Q: What does HSE06 hybrid DFT give for SrMgZn2Ge2 (P-3m1)?
A: The formation energy per atom is -0.35 eV atom⁻¹.

Q: What does r2SCAN+D3(BJ) give for Ti2In (P63/mmc)?
A: The formation energy per atom is -0.20 eV atom⁻¹.

Q: What does r2SCAN+rVV10 give for Cs4La3USe8 (R-3m)?
A: The formation energy per atom is -1.98 eV atom⁻¹.

Task: estimate the HSE06 hybrid DFT result for Pd5Se4 (P2_1/c) (remark: doubtful: it includes the strain energy of another functional's geometry).
Answer: formation energy per atom -0.40 eV atom⁻¹

Task: estimate the r2SCAN meta-GGA result for Li16Ta2ON8 (R-3).
Answer: formation energy per atom -1.06 eV atom⁻¹

Task: estimate the r2SCAN+U result for Ba3NpF10 (Cmcm).
Answer: formation energy per atom -4.16 eV atom⁻¹

Q: What does RPA@PBEsol give for quaternary Heusler MnCoNiSn (F-43m) (remark: doubtful: it includes the strain energy of another functional's geometry)?
A: The formation energy per atom is -0.20 eV atom⁻¹.

Task: estimate the r2SCAN meta-GGA result for Ca2MnH6 (Fm-3m).
Answer: formation energy per atom -0.52 eV atom⁻¹